Calculated properties

Calculations on Li2Tl2GeTe4 (Fmm2) with a thermal average over PBEsol's bands (fitted to HSE06's, with spin-orbit coupling) yield an electron conductivity mass m*c from the HSE06 band structure of 0.519 m0.
Calculations on LiBeP (P4/nmm) with a thermal average over PBEsol's bands (fitted to HSE06's) yield an electron conductivity mass m*c from the HSE06 band structure of 0.329 m0.